DFT results

1. BaHfSi2O7 in C2: r2SCAN conduction-band effective mass 2.30 m₀
2. arsenic monoxide in C2/c, under 3 GPa: rev-vdW-DF2 conduction-band effective mass 0.73 m₀
3. LiAg2BiCl6 in R3: r2SCAN conduction-band effective mass 0.90 m₀
4. Cu2FeCrO4 in P-3m1: r²SCAN+U conduction-band effective mass 3.00 m₀
5. SrInGaSe4 in I222: r²SCAN+D4 (remark: doubtful) conduction-band effective mass 0.37 m₀
6. PrSmO2Cl2 in P4mm: r2SCAN conduction-band effective mass 0.52 m₀
7. BaSr3O8 in Fmmm: PBEsol (remark: doubtful) conduction-band effective mass 0.74 m₀
8. La2GeI2 in R-3m: rev-vdW-DF2 conduction-band effective mass 0.36 m₀
9. TaGaF6 in Fm-3m: HSE06 conduction-band effective mass 2.74 m₀
10. PmHoO2Te in P21/m: r2SCAN conduction-band effective mass 0.63 m₀
11. In2Al4Se5S in Cm: LDA conduction-band effective mass 0.30 m₀
12. Ca5Mg3Si4 in P-43m: LDA conduction-band effective mass 0.78 m₀